Simulation summary

| compound | symmetry | case | theory | remark | result | experimental value |
|---|---|---|---|---|---|---|
| FeCl$_3$ (iron(III) chloride) | P312 | 300 K | r2SCAN+U+rVV10 | - | lattice thermal conductivity along the a axis 4.7 W/mK; b-axis lattice thermal conductivity 4.7 W/mK; lattice thermal conductivity along [001] 0.86 W/mK | - |
| orthorhombic neodymium sesquisulfide | - | - | HSE06+D3 | - | formation energy from the elements -2.43 eV/atom | formation enthalpy -1125.5 kJ/mol (orthorhombic, 298 K) |
| Pd2AgSn2 | P-3m1 | - | GGA-PBEsol | - | bulk modulus B 113 GPa | - |
| Mg$_3$InN | Pm-3m | (100) surface | the study of adsorption in BEEF-vdW (on RPBE's structures) | - | BEEF-vdW ensemble spread of the Cl* binding energy 0.29 eV | - |
| AgPd$_2$Te$_4$ | Fd-3m | - | r2SCAN+rVV10 | - | interband ε$_2$ at 3 eV 7.9; interband ε$_2$ at 5 eV 4.6 | - |
| V2Pd5Pt5 | C2/m | - | r²SCAN | - | partial DOS of V 3d states at E$_F$ per eV and V atom 1.56; partial DOS of Pd 4d states at E$_F$ per eV and Pd atom 0.78; partial DOS of Pt 5d states at E$_F$ per eV and Pt atom 0.82 | - |
| LaFe$_2$AlO$_6$ | Imm2 | (100) surface, 5.6 Å thick | GGA-PBEsol | doubtful | electron work function 4.99 eV | - |
| CoMnCr4S8 | F-43m | - | r²SCAN | - | Pugh ratio (K/G) 2.19; longitudinal speed of sound 6.17 km s⁻¹; speed of sound (transverse waves) 3.29 km s⁻¹; mean sound velocity v$_m$ 3.67 km s⁻¹; Debye temperature θ$_D$ 418 K; κ$_{ph}$,min 1.0 W/mK | - |
| SrMnRhO$_6$ | P312 | - | r²SCAN | - | volume dependence of the magnetic moment, ∂ln m/∂ln V 0.34; bulk modulus 99.2 GPa | - |
| AgIn$_2$Ga | Amm2 | - | r²SCAN | - | main component V$_{zz}$ of the EFG tensor at Ag 3.68 ×10²¹ V/m²; η$_Q$(Ag) 0.37; main component V$_{zz}$ of the EFG tensor at Ga 3.29 ×10²¹ V/m²; η$_Q$(Ga) 0.03; absolute value of the nuclear quadrupole coupling constant of gallium 13.6 MHz; highest pure quadrupole resonance frequency of gallium 6.81 MHz | - |
| Hf$_2$Zn | I4/mmm | - | r²SCAN | - | λ 0.47; share of the total EPC constant due to the three lowest-frequency phonon branches 54 %; SC transition temperature (Tc) 0.61 K; T$_c$ (anisotropic) 0.67 K; McMillan T$_c$ 0.71 K; Tc (Allen-Dynes) 0.72 K | - |
| Mg$_4$IrCu | I422 | - | PBEsol + SOC | - | critical temperature T$_c$ (Coulomb pseudopotential μ* = 0.10) 0.00 K; critical temperature T$_c$ (Coulomb pseudopotential μ* = 0.16) 0.00 K | - |
| cubic GaSb(111)B/rhombohedral ZnGeO$_3$(0001) stack, lattice match 2 | - | - | r2SCAN+rVV10 with HSE06 band edges | - | valence band offset (GaSb relative to ZnGeO$_3$) 3.79 eV; conduction band offset (GaSb relative to ZnGeO$_3$) -0.0600 eV | - |
| Ba2CdCu | R3m | - | r²SCAN | - | softest optical mode frequency at q = 0 (negative if unstable) 40.15 cm^-1 | - |
| SrCaTi$_2$O$_6$ | Pmc2$_1$ | - | r²SCAN | - | electronic contribution to the dielectric constant 5.44; refractive index n 2.33; birefringence 0.042; sub-bandgap reflectance 0.160; α$_{el}$ 16.5 Å³ per formula unit; maximum polar-mode LO frequency ω$_{LO}$ 806 cm^-1 | - |
| NaLaNiWO$_6$ | P2$_1$/m | - | r2SCAN+U | - | E_above_hull 0.0 meV/atom; crystal density 6.97 g/cm3 | - |
| Ca$_5$Pd$_6$Ge$_6$ | Im-3m | - | r²SCAN | - | free-carrier plasma frequency 3.9 eV; Fermi-surface rms of the electron group velocity 0.64 ×10⁶ m/s; D(E$_F$) including both spins 0.29 per eV per atom; electron-phonon coupling parameter for transport 0.26; phonon energy at which the cumulative transport electron-phonon coupling reaches half its total 14 meV; phonon energy at 50% accumulation of the 77 K electrical resistivity 12 meV | - |
| La2Rh2Ge3 | Cmcm | - | r²SCAN | - | formation energy from the elements -0.87 eV/atom | - |
| Pb2Se5 | P1 | (100) surface, ending in Se over Pb | r2SCAN+rVV10 | - | electron work function 4.66 eV | - |
| NdRhGe | Pnma | - | r²SCAN | - | average interband ε₂ between 800 and 2500 nm 32 | - |
| MnGe2O6 | C2/c | - | r2SCAN+U | - | first-neighbor distance r(Ge–O) 1.73 Å; first-neighbor distance r(Mn–O) 1.82 Å | - |
| CaNdCoO$_4$ | I4mm | - | r2SCAN+U | - | bulk modulus B 177 GPa | - |
| Ca2Au9Sn | R-3m | - | r²SCAN | - | absorption cross section per particle volume (C$_{abs}$/V) for a small sphere immersed in water, 400 to 700 nm 24 μm²/μm³; absorption cross section per particle volume (C$_{abs}$/V) for a small sphere immersed in water, 700 to 1350 nm 3.6 μm²/μm³ | - |
| CsEuYF7 | Cm | (100) surface | r2SCAN+rVV10 | may be polar | surface energy 0.56 J/m² | - |